Calculated properties

HgPb2I3Cl in Cm, no. 8; vdW-DF-cx (remark: doubtful: it includes the strain energy of another functional's geometry); mixing energy relative to HgPb2Cl4 and HgPb2I4 in the C2/m structure 8.893 meV/atom